Computed values

LaGa2 [P6/mmm] | r²SCAN | volume of the unit cell: 71.85 Å³ | number of atoms in the cell: 3
WCu2Ni [I4/mmm] | r²SCAN | volume of the unit cell (8 atoms): 97.94 Å³
AuGaAl [F-43m] | GGA-PBE | volume of the unit cell (Z = 4): 228.8 Å³
MgLu2HfO6 [R-3] | GGA-PBEsol | volume of the unit cell (hexagonal axes, 30 atoms): 373.9 Å³ | volume per atom: 12.46 Å³
ordered PbSe0.5Te0.5 [P4/mmm] | GGA-PBE | volume of the unit cell: 132.8 Å³ | number of atoms in the cell: 4
Li2BiNbO6 [R-3] | GGA-PBE | volume of the unit cell (hexagonal axes, Z = 3): 347.4 Å³ | volume per atom: 11.58 Å³
ordered TaTe1.5Se0.5 [P-3m1] | HSE06+D3(BJ) | volume of the unit cell: 281.7 Å³ | number of atoms in the cell: 12
LaHfTaW2MoS10 [P2_1/m] | r²SCAN+rVV10 | volume of the unit cell (32 atoms): 673.6 Å³ | volume per atom: 21.05 Å³